First-principles data

Crystal & Symmetry & Method & log-log slope of magnetic moment versus volume & B [GPa] \\
\hline
WFe4Al5 & P4/mmm & r2SCAN & 1.00 & 150 \\